Computed values

r2SCAN+rVV10 run on W(111) [Im-3m]/Sb2Se3(100) [Pnma] interface finished: shortest distance across = 2.47 Å, interface dipole = -0.881 eV